Calculated properties

Within r2SCAN meta-GGA, hexagonal Y$_{3}$Mg$_{3}$PdCuZn (space group P$\bar{6}$) is found to have a principal EFG component V$_{zz}$ at the Pd site of 9.41 ×10²¹ V/m², a quadrupole asymmetry parameter for palladium of 0.00, a Pd quadrupolar coupling magnitude of 150 MHz, a highest ν$_{NQR}$(Pd) of 45.1 MHz, a principal EFG component V$_{zz}$ at the Cu site of 0.93 ×10²¹ V/m² and a quadrupole asymmetry parameter for copper of 0.00.